formula; symmetry; functional; conventional cell volume [Å³]; number of formula units Z; volume per atom [Å³]
Ni4Ga4SiGe; C2/m; LDA; 258.5; 2; 12.93